DFT results

FeB-type hafnium monosilicide [Pnma, No. 62], at 600 K by r2SCAN → median free path (heat carriers) 73 nm, median speed (heat carriers) 2.6 km/s, median lifetime (heat carriers) 30 ps
In1 K3 Nb2 O8 [P-3m1, No. 164] by LDA → theoretical band gap 4.00 eV